Computed values

According to DFT (r2SCAN), tetragonal CoNiSi₄ (space group P4/mmm) has a specific heat capacity at 300 K of 0.555 J/g·K and an electronic heat capacity of 0.6 J/(mol K).

According to DFT (r2SCAN), La2Zn6Ge3 (space group P-62m) has a specific heat capacity at 300 K of 0.307 J/g·K and an electronic heat capacity of 1 J/(mol K).

According to DFT (r2SCAN), B1 ZrN has a specific heat capacity at 300 K of 0.388 J/g·K and an electronic heat capacity of 0.4 J/(mol K).

At the DFT (r2SCAN) level, L21 NdAg₂In shows a specific heat capacity at 300 K of 0.216 J/g·K and an electronic heat capacity of 0.8 J/(mol K).

At the DFT (r2SCAN) level, tetragonal La₃V₂N₆ (space group I4/mmm) shows a specific heat capacity at 300 K of 0.372 J/g·K and an electronic heat capacity of 2 J/(mol K).

According to DFT (r2SCAN), orthorhombic CaIrO₃ (space group Cmcm) has a specific heat capacity at 300 K of 0.353 J/g·K and an electronic heat capacity of 1.0 J/(mol K).

At the DFT (r2SCAN) level, Ni4Ge3Si (space group P21/m) shows a specific heat capacity at 300 K of 0.392 J/g·K and an electronic heat capacity of 1.6 J/(mol K).

According to DFT (r2SCAN), hexagonal ZrMoP (space group P6̄2m) has a specific heat capacity at 300 K of 0.313 J/g·K and an electronic heat capacity of 0.9 J/(mol K).

At the r2SCAN+rVV10 level, rhombohedral Sb (space group R3̄m) shows a specific heat capacity at 300 K of 0.203 J/g·K and an electronic heat capacity of 0.1 J/(mol K).

According to DFT (r2SCAN), orthorhombic LaRhGe₂ (space group Cmcm) has a specific heat capacity at 300 K of 0.254 J/g·K and an electronic heat capacity of 1.2 J/(mol K).

According to DFT (r2SCAN), orthorhombic Mn₃B₄ (space group Immm) has a specific heat capacity at 300 K of 0.585 J/g·K and an electronic heat capacity of 1.4 J/(mol K).

According to DFT (r2SCAN), AlB2-type MnB₂ has a specific heat capacity at 300 K of 0.640 J/g·K and an electronic heat capacity of 0.3 J/(mol K).

According to DFT (r2SCAN), Ti₃SiC₂ MAX phase has a specific heat capacity at 300 K of 0.581 J/g·K and an electronic heat capacity of 1.2 J/(mol K).

According to DFT (r2SCAN), tetragonal BaAg₂Sn₂ (space group I4/mmm) has a specific heat capacity at 300 K of 0.215 J/g·K and an electronic heat capacity of 1.5 J/(mol K).

According to DFT (r2SCAN), tetragonal HfNi₂Si₂ (space group I4/mmm) has a specific heat capacity at 300 K of 0.318 J/g·K and an electronic heat capacity of 1.5 J/(mol K).

At the DFT (r2SCAN) level, rhombohedral B₁₃C₂ shows a specific heat capacity at 300 K of 1.07 J/g·K and an electronic heat capacity of 3 J/(mol K).

According to DFT (r2SCAN), L12 MnZn3 (space group Pm-3m) has a specific heat capacity at 300 K of 0.396 J/g·K and an electronic heat capacity of 0.8 J/(mol K).

According to DFT (r2SCAN), epsilon-TaN (space group P6̄2m) has a specific heat capacity at 300 K of 0.186 J/g·K and an electronic heat capacity of 0.2 J/(mol K).

According to DFT (r2SCAN), NaCl-type HfC has a specific heat capacity at 300 K of 0.201 J/g·K and an electronic heat capacity of 0.2 J/(mol K).

At the DFT (r2SCAN) level, tetragonal Hf₅BN₄ (space group I4/m) shows a specific heat capacity at 300 K of 0.210 J/g·K and an electronic heat capacity of 2 J/(mol K).

According to DFT (r2SCAN), tetragonal SrAg₂Ge₂ (space group I4/mmm) has a specific heat capacity at 300 K of 0.281 J/g·K and an electronic heat capacity of 1.0 J/(mol K).